First-principles data

We ran r²SCAN on the (001) orthorhombic ZrMnSi₂ surface (Immm, #71) (terminated by 2 Zr, with ZrSi₂ beneath) and found that its work function Φ is 3.21 eV. We ran r2SCAN+rVV10 on the (001) orthorhombic Pd₂Ni surface (Immm, #71) (12.2 Å thick film) and found that its work function Φ is 4.56 eV. When the (100) tetragonal Co₃ZnGa₂ surface (P4/mmm, #123) (ZnGa₂-terminated, with 3 Co beneath) is calculated with r²SCAN, the work function Φ is 3.55 eV. We ran r²SCAN on the (11-21) surface of YMgTl (P-62m) (ending in half a plane of MgTl over 2 Tl) and found that its work function Φ is 4.01 eV. When the (103) tetragonal Sc₂GaGeO₂ surface (P4/mmm, #123) is calculated with PBEsol, the work function Φ is 3.87 eV. We ran r²SCAN on the (021) orthorhombic TmAuAl₂ surface (Cmcm, #63) and found that its work function Φ is 3.58 eV. We ran r²SCAN on the (211) tetragonal Ti₂NbBi surface (P4₂/mmc, #131) and found that its work function Φ is 3.66 eV. We ran PBEsol on the (100) orthorhombic AgAl₃ surface (Pmmn, #59) (4.4 Å thick film) and found that its work function Φ is 4.36 eV.